Formula & Space group & Case & Method & Remark & Result \\
\hline
K2PmPuO6 & Fm-3m & - & DFT-HSE06 & 4f levels left out & computed E$_{g}$ (direct) 3.30 eV \\
tetragonal MoCs$_{2}$Cl$_{4}$I$_{2}$ & I4/mmm, #139 & - & LC-ωPBE & doubtful & computed width of the largest electronic gap close to E$_{F}$ 6.777 eV \\
1T-PtS$_{2}$ & - & +4.5% [11-20]/[0001] shear strain & HSE06+D3 & - & average nearest-neighbor distance 2.366 Å; minimum first-shell distance around S 2.366 Å; longest S bond length in the first coordination shell 2.373 Å \\
monoclinic strontium gallium phosphide (Sr$_{3}$Ga$_{2}$P$_{4}$) & C2/c, #15 & point defect Nd$_{\mathrm{Sr}}$, crystallographic site 4e, x/a = 0, y/b = 0.1, z/c = 0.25 & DFT-HSE06 & 4f levels left out & ε(+1/0) − E$_{v}$ 1.52 eV; donor ionization energy (+1/0) 0.26 eV \\
Sc2MgCBi & P4/mmm & - & DFT-r2SCAN & - & average Bader charge of Sc 1.54 e; average Bader charge of Mg 1.60 e; average Bader charge of C -2.61 e; average Bader charge of Bi -2.06 e \\
cubic Cr$_{2}$Mn$_{3}$Si$_{3}$O$_{12}$ & Ia-3d, #230 & - & r2SCAN+U & - & maximum on-site magnetic moment 4.39 Bohr magnetons; μ$_{0M}$ 1.20 T; ferromagnetic stabilization energy relative to the lowest competing magnetic order 1 meV per magnetic atom \\
tetragonal Zn$_{2}$TeSe & P-4m2, #115 & point defect Se$_{\mathrm{Zn}}$ & r2SCAN+rVV10 with HSE06 band edges & further charges may be stable & ε(+1/0) − E$_{v}$ 0.20 eV; donor ionization energy (+1/0) 1.79 eV; ε(0/-2) − E$_{v}$ 1.38 eV; E$_{c}$ − ε(0/-2) 0.61 eV \\
CrMn2Zn & Fm-3m & - & DFT-r2SCAN & - & real part of the dielectric function at 633 nm 1.9; imaginary dielectric function ε$_{2}$(633 nm) 6.4 \\
orthorhombic Tl$_{2}$KPO$_{4}$ & Pmn2$_{1}$, #31 & - & r2SCAN+rVV10 & - & V/N 18.8 Å^3/atom \\
orthorhombic La-Fe-Ga compound LaFe$_{2}$Ga$_{8}$ & Pbam, #55 & - & DFT-r2SCAN & - & formation enthalpy -0.30 eV atom⁻¹ \\
tetragonal W-Zn-Al compound WZnAl$_{2}$ & I4/mmm, #139 & - & DFT-r2SCAN & - & shear modulus of elasticity 120 GPa; Young modulus 290 GPa; Poisson's ratio ν 0.21; ρ$_{calc}$ 8.63 g/cc; bulk modulus B 165 GPa; universal elastic anisotropy (A$_{U}$) 0.56 \\
orthorhombic Zr-Ta-Nb compound ZrTaNb & Imma, #74 & - & DFT-r2SCAN & - & computed electronic band gap 0.00 eV \\
Mg3ZnO4 & P4/mmm & O vacancy, site 1d at 0.5 0.5 0.5, in the growth that favours it most & r2SCAN with HSE06 band edges & - & ΔH$_{f}$ (E$_{F}$ = E$_{VBM}$ + E$_{g}$/2) 1.81 eV \\
monoclinic La$_{6}$Sb$_{2}$Te$_{3}$S & C2/m, #12 & - & r2SCAN+rVV10 & - & 3p-projected electron count per S site in the occupied bands 4.5; mean energy of the filled sulfur 3p states measured from the Fermi level -4.69 eV \\
tetragonal Au-Cu-Zn-Ga compound Au$_{4}$CuZnGa$_{2}$ & P4/mmm, #123 & - & rMS-RPBEl & - & formation enthalpy -0.17 eV atom⁻¹ \\
monoclinic CdAg$_{4}$Ge$_{2}$S$_{7}$ & Cc, #9 & neutral point defect V$_{\mathrm{Cd}}$, Cd-rich conditions & DFT-r2SCAN & - & E$_{f}$ (unrelaxed) 3.47 eV; variation of the total magnetic moment 0.0 Bohr magnetons \\
tetragonal Ti-Nb-Zn compound TiNbZn$_{6}$ & P4/mmm, #123 & - & DFT-r2SCAN & - & normalized volume derivative of the magnetic moment, (V/M)(dM/dV) 5.37; bulk modulus B 120 GPa \\
hexagonal strontium molybdenum telluride (SrMo$_{6}$Te$_{6}$) & P-6, #174 & - & r2SCAN+rVV10 & - & light transmittance τ$_{v}$ of a 10 nm layer 29 %; hyperbolic bandwidth 0.29 eV; average interband dielectric loss factor ε″ over the 800–2500 nm band 3.1 \\
trigonal IrPdSbO$_{6}$ & P-31c, #163 & - & DFT-HSE06 & - & computed electronic band gap 0.00 eV \\
monoclinic C$_{5}$H$_{7}$ClN$_{2}$O$_{3}$S & P2$_{1}$/c, #14 & - & r2SCAN+rVV10 shifted to the HSE06 gap & - & refractive index for 589 nm light polarised parallel to the b-axis 1.62; refractive index at 589 nm at 32° to the c axis 1.72; n(589 nm) at 40° from the a axis 1.86 \\
orthorhombic titanium nickel boride (Ti$_{3}$Ni$_{2}$B$_{6}$) & Cmmm, #65 & - & DFT-r2SCAN & - & magnetization M 0.00 μ_B/atom \\
NiIr7N16 & P1 & - & HSEsol & - & magnetization M 0.00 μ_B/atom \\
orthorhombic RbBe$_{2}$B$_{3}$O$_{7}$ & Pmn2$_{1}$, #31 & - & DFT-r2SCAN & - & upper bound on the polarization switching barrier 238 meV atom⁻¹; polar double-well depth (upper bound) 211 meV atom⁻¹; intrinsic coercive field E$_{c}$ (upper bound) 312 MV/cm; energy of the nonpolar reference structure relative to the polar phase 238 meV atom⁻¹ \\
tetragonal CaNSnSr$_{2}$ & P4/mmm & - & r2SCAN+rVV10 & - & magnetization M 0.00 μ_B/atom \\
monoclinic ZrHfSeS$_{5}$ & Pm, #6 & - & HSE06+SOC & - & thermopower S (undoped, best-conducting direction, 900 K) 26 μV K⁻¹; Seebeck coefficient S of the undoped material at 900 K along the axis of second-highest conductivity -996 μV K⁻¹; undoped Seebeck coefficient along the third-best conducting direction at 900 K 407 μV K⁻¹ \\
rhombohedral calcium magnesium telluride (CaMgTe$_{2}$) & R-3m, #166 & valence-band holes & HSE06+SOC & - & thermoelectric power at 900 K and a carrier density of 1e+18 cm⁻³ 625 μV K⁻¹; thermoelectric power at 900 K and a carrier density of 1e+19 cm⁻³ 427 μV K⁻¹; thermoelectric power at 900 K and a carrier density of 1e+20 cm⁻³ 237 μV K⁻¹; thermoelectric power at 900 K and a carrier density of 1e+21 cm⁻³ 84 μV K⁻¹ \\
PtSeSO8 & Cm & - & rVV10 & doubtful: it relaxed to a cell whose proportions differ from the given one's by over 8% & electron effective mass m* 2.04 m_0 \\
tetragonal Rh-Au-Ga compound Rh$_{2}$AuGa$_{2}$ & P4/mbm, #127 & - & DFT-r2SCAN & - & real part of the dielectric function at 633 nm -6.8; imaginary dielectric function ε$_{2}$(633 nm) 13 \\
rhombohedral Ge$_{2}$BiNbO$_{6}$ & R3, #146 & - & rev-vdW-DF2 & - & formation enthalpy -1.76 eV atom⁻¹ \\
monoclinic palladium bismuth arsenide (Pd$_{4}$BiAs) & C2/c, #15 & - & DFT-r2SCAN & - & hyperbolic bandwidth 0.00 eV; average interband dielectric loss factor ε″ over the 800–2500 nm band 34 \\
monoclinic titanium tungsten carbide (Ti$_{5}$WC$_{2}$) & Pm, #6 & - & AM05 & doubtful: it includes the strain energy of another functional's geometry & formation enthalpy -0.43 eV atom⁻¹ \\
monoclinic Ba$_{2}$V$_{5}$O$_{24}$P$_{4}$ & Cm, #8 & - & r2SCAN+U & - & magnetization M 0.03 μ_B/atom \\